DFT results

1. Mn5Cr4 (I4/mmm, tetragonal): DFT (r2SCAN) chromium electric field gradient (Vzz) -0.24 ×10²¹ V/m², Cr-site field-gradient asymmetry parameter 0.31, absolute value of eQV_zz/h at the chromium nucleus 0.856 MHz, highest ν_NQR(Cr) 0.435 MHz
2. palmierite-type V2Sr3O8: DFT (r2SCAN) vanadium electric field gradient (Vzz) -0.84 ×10²¹ V/m², V-site field-gradient asymmetry parameter 0.00, absolute value of eQV_zz/h at the vanadium nucleus 1.06 MHz, highest ν_NQR(V) 0.226 MHz